First-principles data

Crystal & Space group & Theory & Remark & Result \\
\hline
Y₃Zn₃Ga & #44 & r2SCAN & - & Drude plasma frequency 3.86 eV; RMS Fermi velocity 4.04 ×10⁵ m/s; ρ0 × λ 14.6 ×10⁻¹⁶ Ω m²; plasma frequency along the direction where it is lowest 2.46 eV; largest principal plasma frequency 5.02 eV; product of bulk resistivity and mean free path (ρ0λ) along the optimal axis 9.33 ×10⁻¹⁶ Ω m² \\
Si₀.₆₇La₀.₁₉Al₀.₁₄OxNy glass (N/(N+O) = 0.6) & - & r2SCAN+rVV10 & a learned potential made the glass; this method failed its lab check; its conductivities tend to be low & thermal conductivity (Allen-Feldman, 600 K) 1.17 W/(m·K) \\
Cmcm ZrSi2(001) on Fm-3m Mg2Si(111) & - & r2SCAN+rVV10 with HSE06 band edges & this method failed a lab check: a barrier's change between two metals on one substrate & φBn 0.40 eV; φBp 0.14 eV \\
Fe3In2S2 & R-3m & r2SCAN & - & Fe 3d partial density of states at the Fermi level per eV per Fe atom 0.79; In 5s partial density of states at the Fermi level per eV per In atom 0.15; In 5p partial density of states at the Fermi level per eV per In atom 0.19; S 3p partial density of states at the Fermi level per eV per S atom 0.27 \\